Calculated properties

Q: What does r²SCAN give for a dilute solid solution of germanium in hexagonal palladium silicide (remark: it replaces Si; with a chemical potential of -1.28 eV for the replaced atom)?
A: The enthalpy of dissolution of the solute from its elemental form is -0.91 eV.

Q: What does r²SCAN give for the Gd-Pd-Pb compound Gd2Pd2Pb [P4/mbm]?
A: The maximum integrated spin magnetization within an atomic sphere is 7.07 Bohr magnetons and the ΔE (lowest non-altermagnetic order minus lowest altermagnetic order) is -9.0 meV per magnetic atom.

Q: What does r2SCAN+rVV10 give for BiCdSe2Br [Pnma] (at 300 K)?
A: The frequency below which phonons contribute 50% of κL in 100 nm grains is 30 cm^-1 and the frequency below which phonons contribute 90% of κL in 100 nm grains is 109 cm^-1.

Task: estimate the r²SCAN result for a randomly mixed alloy of YMg1−xZnx (x = 0.267) [Pm-3m].
Answer: average first-neighbour Y–Mg interatomic distance 3.28 Å and average first-neighbour Y–Zn interatomic distance 3.17 Å

Task: estimate the r²SCAN result for the Ce-Zn-In compound CeZnIn [P6_3/mmc].
Answer: In quadrupolar coupling constant CQ (absolute value) 111 MHz and highest NQR transition frequency for In 18.5 MHz

Task: estimate the GGA-PBEsol result for the (100) face of Fe-Pt-Cu compound FePtCu [Imm2] (4.0 Å film).
Answer: electronic DOS in a window of about ±0.2 eV centered on the Fermi energy 0.909 states/eV per atom and spin polarisation in the vicinity of the Fermi level -63.64 %

Q: What does r²SCAN give for Zr4Pt2O [Fd-3m]?
A: The unscreened plasma energy of the conduction electrons is 1.49 eV, the energy of the lowest plasmon mode is 14.22 eV, the solar absorptivity of the opaque material is 48 %, the daylight transmittance of a 10 nm film is 28 % and the mean imaginary part of the interband dielectric function from 800 to 2500 nm is 33.

Q: What does r2SCAN+rVV10 give for Te2Se [P6_3mc] (at 300 K)?
A: The median heat-carrier MFP is 17 nm, the median group velocity vg of the heat carriers is 1.5 km/s and the κ-weighted median phonon relaxation time is 10 ps.

Q: What does r2SCAN+rVV10 with HSE06 band edges give for an orthorhombic GeS (100)/zinc-blende AlSb (110) heterostructure?
A: The valence band offset (film relative to the substrate) is -0.829 eV and the conduction band offset (film relative to the substrate) is -0.694 eV.

Task: estimate the r2SCAN+D3(BJ) result for MoReS3Se [P3m1].
Answer: formation enthalpy -0.67 eV per atom

Task: estimate the r2SCAN+rVV10 result for the rubidium samarium protactinium telluride Rb2Sm2PaTe6 [C2/m].
Answer: volume 40.8 A^3/atom

Q: What does r²SCAN give for the vanadium tungsten phosphide VWP4 [Cm]?
A: The volume is 14.2 A^3/atom.

Task: estimate the r²SCAN result for Mg4Ag3Sn [R-3m].
Answer: reflectance at 450 nm 79 %, reflectance at 550 nm 79 %, reflectance at 633 nm 77 % and reflectance at 650 nm 77 %

Q: What does r2SCAN, quasi-harmonic to first order give for K4Si23 [Pm-3n]?
A: The r²SCAN orientation-averaged coefficient of linear thermal expansion at room temperature is 9.1 ppm/°C, the r²SCAN mean coefficient of linear thermal expansion (CLTE) between 300 and 1000 K is 10.5 ppm/°C, the Grüneisen γ (300 K, r²SCAN) is 1.21 and the r2SCAN thermal pressure coefficient at room temperature is 2.13 MPa/K.

In the lab, NbO2 (I41/a) shows an electronic permittivity of 7.2 (low-temperature phase (distorted rutile), in the basal plane, 298 K, IR reflectance oscillator fit).
Task: estimate the r²SCAN result for α-NbO2 [I41/a].
Answer: r2SCAN-calculated ε_inf 9.84

Task: estimate the r2SCAN with HSE06 band edges result for a magnesium substitutional on hafnium in hafnium oxide [Pca2_1] (in the growth that favours it most).
Answer: energy of formation for net charge 0 with the electron chemical potential at the VBM 3.27 eV, energy of formation for net charge -1 with the electron chemical potential at the VBM 4.58 eV and energy of formation for net charge -2 with the electron chemical potential at the VBM 5.69 eV